We ran r²SCAN+D3(BJ) on In2GaSe2S (P3m1) and found that its unit cell volume is 320.8 Å³ and its number of formula units Z is 2.
We ran r²SCAN+rVV10 on Br3InSn (R3c, no. 161) and found that its unit cell volume (hexagonal axes) is 1014 Å³, its number of atoms in the cell is 30 and its volume per atom is 33.79 Å³.
When AgBSe2 (C2/c, no. 15) is calculated with vdW-DF3-opt1, the unit cell volume (16 atoms) is 320.0 Å³ and the volume per atom is 20.00 Å³.
When FrLuS2 (P63/mmc, no. 194) is calculated with r²SCAN+SOC, the volume of the unit cell (Z = 2) is 228.0 Å³.